crystal, symmetry, system, method, remark, result
ZnNiW2O8, P2/c, -, r²SCAN+U, -, density 7.91 g/cc; signed distance to the hull of all other phases (positive above) 0 meV/atom
CdSnO2, I-42d, on the lattice of CdZnO2, GGA-PBEsol, -, calculated electronic band gap 0.00 eV
Pd3Se, Immm, -, r²SCAN, -, plasma frequency 5.26 eV; rms band velocity at the Fermi level 4.76 ×10⁵ m/s; product of resistivity and mean free path 9.14 ×10⁻¹⁶ Ω m²; minimum unscreened plasma frequency 4.41 eV; plasma frequency along the direction where it is highest 5.85 eV; product of resistivity and electron mean free path along the most favourable axis 7.48 ×10⁻¹⁶ Ω m²
rutile TiO2, P4_2/mnm, (V_O–H_i) defect complex, HSE, sensitive to the host's soft mode; the atom fills the vacancy; shallow levels aren't counted, minimum stable charge 0 e
layered LiFeO2, R-3m, -, r²SCAN+U, -, average Bader charge of Li 0.90 e; average Bader charge of Fe 1.87 e; average Bader charge of O -1.39 e
Fr3RbSe2, P-4m2, -, r²SCAN+rVV10, -, hull distance 30 meV/atom; density 5.13 g/cc; ΔEf with SOC -1.219 eV atom⁻¹
CaAg2O4, I4_1/a, -, r²SCAN, -, energy separation between the two highest valence bands 0.00 eV
RbBiCuCl6, C2, -, r²SCAN+U+rVV10, -, magnetization M 0.11 μB per atom
Na2MgHfTe4, P2/m, -, r²SCAN+rVV10, -, hull distance 13 meV/atom; E_coh per atom 3.66 eV atom⁻¹; density 5.56 g/cc; ΔEf with SOC -1.056 eV atom⁻¹
Ba2LaB18, P4/mmm, -, r²SCAN, -, heat of formation -0.55 eV atom⁻¹
CuRuF6, P-1, "(010) slab, outermost layer F, subsurface 2 F, from the bulk band edges", r²SCAN, -, surface IP 7.32 eV
BaCrPuN4, P-1, -, r²SCAN, -, magnetization M 0.57 μB per atom
ZnHfO3, R3c, -, TASK, -, CBM effective mass 0.46 m₀
Pd2Pt2P, Ccc2, -, r²SCAN, -, width of the hyperbolic frequency range 0.00 eV; mean imaginary part of the interband dielectric function from 800 to 2500 nm 47
TaNi2Al3, P4/mmm, "(110) slab, 8.1 Å film", HISS+SOC, -, calculated electronic band gap 0.00 eV
BePbSb2, I-42d, -, AM05, -, mean atomic volume 29.0 A^3/atom
Y2Ni4Al3, Cmce, -, r²SCAN, -, imaginary part of the dielectric constant due to interband transitions at 0.5 eV 82; imaginary part of the dielectric constant due to interband transitions at 0.75 eV 55; imaginary part of the dielectric constant due to interband transitions at 1 eV 37; imaginary part of the dielectric constant due to interband transitions at 1.25 eV 26; imaginary part of the dielectric constant due to interband transitions at 1.5 eV 21; imaginary part of the dielectric constant due to interband transitions at 2 eV 19
HgZn2S2Te, P3m1, -, PET-OMat-S (machine-learned potential), -, "minimum optical phonon frequency ω_min at the Γ point (imaginary modes negative) 31.93 cm-1; lattice thermal conductivity at 300 K, averaged over x, y and z 2.054 W m⁻¹ K⁻¹; κph(300 K) perpendicular to the c axis 2.330 W m⁻¹ K⁻¹; lattice contribution to the c-axis thermal conductivity at 300 K 1.502 W m⁻¹ K⁻¹; κl,avg (300 K, no isotope scattering) 2.074 W m⁻¹ K⁻¹"
Li3BN2, P2_1/c, "Ce_Li, site 4e at 0.25 0.52 0.5", r²SCAN with HSE06 band edges, further charges may be stable, FWHM at 300 K of the luminescence from hole capture by a centre of charge +1 0.58 eV
SiO2(100) [I-42d]/In2O3(110) [Ia-3] heterointerface, -, -, r²SCAN+rVV10 with HSE06 band edges, -, valence-band edge of the film above that of the substrate -0.84 eV; conduction-band edge of the film above that of the substrate 4.39 eV
AgIn3As2S2, P-4m2, -, r²SCAN+rVV10, -, hull distance 42 meV/atom; E_coh per atom 3.36 eV atom⁻¹; density 5.29 g/cc
Mg2TaN3, Cmc2_1, -, r²SCAN, -, electron effective mass along c 0.45 m₀; electron m* (∥ b) 2.1 m₀; conduction-band effective mass along a 3.0 m₀
Ag3RhF6, P2_1/c, -, r²SCAN, -, shear modulus μ 8.3 GPa; Young modulus 23.7 GPa; Poisson ratio (ν) 0.43; density 6.38 g/cc; inverse volume compressibility 50.7 GPa; AU 2.2
ScPd4Sb, C2/m, -, r²SCAN, -, imaginary part of the dielectric constant due to interband transitions at 3 eV 14; imaginary part of the dielectric constant due to interband transitions at 5 eV 6.9